Computed values

HfSi7C8 [#156] by DFT (PBE) → conventional cell volume (16 atoms) 179.4 Å³, volume per atom 11.21 Å³
Mg2Lu Laves phase by DFT (r2SCAN) → unit cell volume 296.6 Å³, number of formula units Z 4
FeRh2Nb [#123] by DFT (PBEsol) → cell volume (4 atoms) 56.96 Å³, volume per atom 14.24 Å³
PdRb2O2 [#71] by SevenNet-l3i5+D3(BJ) (machine-learned potential) → unit cell volume (Z = 2) 182.5 Å³
La3IO8 [#63] by DFT (r2SCAN) → unit cell volume (Z = 4) 685.9 Å³
cubic barium titanium oxide [#221] by PW91 → cell volume 65.54 Å³, number of formula units Z 1, volume per atom 13.11 Å³
In6Ba [#65] by DFT (r2SCAN) → cell volume 417.8 Å³, number of atoms in the cell 14
BaCu2SnS4 (copper barium tin sulfide) [#152] by r²SCAN+rVV10 → unit cell volume (Z = 3) 547.0 Å³